Cu2 Se1 Te2 in C2/m, no. 12 was studied in r2SCAN, where its unit cell volume equals 221.4 Å³ and its number of formula units Z equals 2.

Within PET-MAD-S 1.6 (machine-learned potential), Si2 Ti1 Zr1 in Pmc2$_1$, no. 26 is found to have a unit cell volume of 130.9 Å³ and a number of atoms in the cell of 8.

Mg1 Te2 Zn1 in R3m, no. 160 was studied in MACE-MPA-0 (machine-learned potential), where its unit cell volume (hexagonal axes) equals 386.7 Å³ and its number of formula units Z equals 3.

alpha-AgGaO2 in R-3m was studied in r2SCAN, where its unit cell volume (hexagonal axes) equals 143.6 Å³, its number of formula units Z equals 3 and its volume per atom equals 11.97 Å³.

H1 N1 Sr2 in P-3m1, no. 164 was studied in vdW-DF-cx, where its unit cell volume (Z = 1) equals 77.22 Å³ and its volume per atom equals 19.30 Å³.

Within PBEsol, As2 Ga2 In1 P1 in I-4m2, no. 119 is found to have a unit cell volume of 281.7 Å³ and a number of formula units Z of 2.

Within r2SCAN, Ba1 Ge3 O10 Y2 in P2$_1$/m, no. 11 is found to have a unit cell volume of 467.2 Å³, a number of atoms in the cell of 32 and a volume per atom of 14.60 Å³.

C3 V2 W1 in Amm2, no. 38 was studied in r2SCAN, where its unit cell volume equals 116.1 Å³, its number of formula units Z equals 2 and its volume per atom equals 9.674 Å³.

Within r2SCAN+rVV10, Ge1 Hg1 Li2 O4 in I-42m, no. 121 is found to have a unit cell volume of 185.0 Å³ and a number of formula units Z of 2.

Within r2SCAN, LiMgBe3Al in R3m is found to have a unit cell volume (hexagonal axes) of 228.6 Å³ and a number of atoms in the cell of 18.

Within HSE06, Cs1 Na1 Se1 in P4$_2$/mmc, no. 131 is found to have a unit cell volume (Z = 2) of 245.7 Å³ and a volume per atom of 40.95 Å³.

Within PET-OMat-S (machine-learned potential), CdZnSSe in P3m1 is found to have a unit cell volume of 99.40 Å³, a number of formula units Z of 1 and a volume per atom of 24.85 Å³.

Within r2SCAN+rVV10, Fe1 Mn1 O6 Sb1 in P4$_2$nm, no. 102 is found to have a unit cell volume (Z = 2) of 185.9 Å³.

B1 Pt2 in Pnma, no. 62 was studied in r2SCAN, where its unit cell volume equals 161.2 Å³ and its number of atoms in the cell equals 12.

Within EAM (force field), 3C-Ag is found to have a unit cell volume (4 atoms) of 68.40 Å³.

F6 Na2 W1 in P4$_2$/mnm, no. 136 was studied in r2SCAN+U, where its unit cell volume (Z = 2) equals 254.3 Å³ and its volume per atom equals 14.13 Å³.